GePdSiZr [Pmn2_1] by PET-OMat-S (machine-learned potential) → cell volume V (Z = 2) 135.2 Å³
wurtzite-stannite CdCu2GeS4 [Pmn2_1] by MS2 → volume of the unit cell 315.5 Å³, number of atoms in the cell 16
LaO4U [R-3m] by r²SCAN+U → cell volume (hexagonal axes) 252.7 Å³, number of atoms in the cell 18, volume per atom 14.04 Å³
TiMoCSi [Pmm2] by vdW-DF2 → cell volume V 114.2 Å³, number of atoms in the cell 8
Na2MnSnSe4 [I-4] by MACE-MPA-0 (machine-learned potential) (remark: doubtful: it relaxed to a cell whose proportions differ from the given one's by over 8%) → unit cell volume (16 atoms) 480.6 Å³
AlCo2Mo [P4/mmm] by SevenNet-0 (machine-learned potential) → cell volume (Z = 1) 49.14 Å³, volume per atom 12.29 Å³
ordered Rb2Cd0.5Zn0.5Sn [C2/m] by DFT (PBEsol) → cell volume 623.5 Å³, number of atoms in the cell 16
In3PtSn2Sr3 [P-62m] by PET-OMat-S (machine-learned potential) → conventional cell volume 257.6 Å³, number of formula units Z 1
gamma′-Ni3Al [Pm-3m] by DFT (r2SCAN) → unit cell volume (4 atoms) 43.84 Å³, volume per atom 10.96 Å³
AgCo2Nb [Fm-3m] by rMS-RPBEl → conventional cell volume 215.2 Å³, number of atoms in the cell 16
Ti3TaN4 [R-3m] by DFT (r2SCAN) → cell volume V (hexagonal axes, 48 atoms) 469.4 Å³
Mo4Nb3 [R-3m] by DFT (r2SCAN) → cell volume (hexagonal axes, Z = 3) 347.8 Å³
HfN2W [P-6] by DFT (PBEsol) → cell volume V (12 atoms) 136.9 Å³
CuAgIn4Sn4 [Amm2] by HISS → unit-cell volume 479.7 Å³, number of formula units Z 2
Hf3S5Se [Cm] by PET-MAD-S 1.6+D3(BJ) (machine-learned potential) → volume of the conventional unit cell 412.3 Å³, number of formula units Z 2
AsTeTi [Immm] by DFT (r2SCAN) → unit-cell volume (12 atoms) 243.5 Å³, volume per atom 20.29 Å³